Simulation summary

[r2SCAN meta-GGA] orthorhombic SnCu2Li [Pmmn]: density = 7.23 g/cm³, energy above competing phases = 54 meV/atom, cohesive energy = 3.30 eV/atom, states at Fermi level = 0.26 per eV per atom
[r2SCAN meta-GGA] gamma-triphosphorus pentanitride: mean Bader basin volume (P) = 3.4 Å³, mean Bader basin volume (N) = 12.9 Å³
[r2SCAN meta-GGA] CaGa4O7 [C2/c], at 600 K: frequency below which heat is carried (50%) = 61 cm-1, frequency below which heat is carried (90%) = 200 cm-1
[r²SCAN with HSE06 band edges] SrSi7N10 [Pc], interstitial Si: transition level above valence band (+1/0) = 3.59 eV, transition level below conduction band (+1/0) = 1.74 eV, transition level above valence band (0/-2) = 4.31 eV, transition level below conduction band (0/-2) = 1.01 eV, transition level above valence band (-2/-4) = 4.86 eV, transition level below conduction band (-2/-4) = 0.47 eV
[DFT (PBEsol)] trigonal RhNaRb2Br6 [P-3m1]: lowest optical phonon at the zone centre (negative if imaginary) = 19.87 cm⁻¹
[r²SCANh] RuAl2 [I4/mmm], Zr substituting for Ru, 1 in 9 (remark: doubtful: the moment doesn't fit the electron count, so bands are partly filled on this k-mesh): calculated gap between filled and empty levels = 0.000 eV, net spin moment of the cell = 1.249 μB, largest spin moment on one atom = 0.488 μB
[r2SCAN meta-GGA] Mg5In4Ga2 [Pbam]: field gradient Vzz (Ga) = 3.14 ×10²¹ V/m², field gradient's asymmetry (Ga) = 0.72, quadrupole coupling size (Ga) = 13.0 MHz, highest NQR line (Ga) = 7.03 MHz
[QSGW] tetragonal MgK2Cl2I2 [I4/mmm], under an applied pressure of 1.5 GPa: calculated band gap = 7.0 eV
[r2SCAN meta-GGA] C21N [P-1], (001) surface: surface energy = 0.1 J/m2
[DFT (PBEsol)] tetragonal ZrHf3O8 [I-42m]: bulk modulus = 202 GPa
[r²SCAN+rVV10] tetragonal Al2GaMg [P4/mmm]: volume = 17 Å³/atom
[r2SCAN meta-GGA] monoclinic Ga2Rh8V [C2/m]: electrons per atom (filled shells, V 3d) = 3.7, band centre from the Fermi level (filled shells, V 3d) = -2.40 eV, electrons per atom (filled shells, Rh 4d) = 8.2, band centre from the Fermi level (filled shells, Rh 4d) = -2.93 eV, electrons per atom (filled shells, Ga 4s) = 1.1, band centre from the Fermi level (filled shells, Ga 4s) = -7.40 eV
[SevenNet-0 (machine-learned potential)] MgGeF6 [P-31c] (remark: without LO-TO splitting): highest zone-center phonon = 649 cm-1
[r2SCAN meta-GGA] tetragonal MnTi2 [I4/mcm]: magnetisation = 0.12 T, spin polarisation at Fermi level = 36 %
[r²SCAN+rVV10] orthorhombic AuRb3Br6 [Immm]: energy above hull = 23 meV/atom, cohesive energy = 2.80 eV/atom, density = 4.46 g/cm³, formation energy with spin-orbit coupling = -1.283 eV/atom
[r2SCAN meta-GGA] (100) fct iron platinum surface: work function = 4.5 eV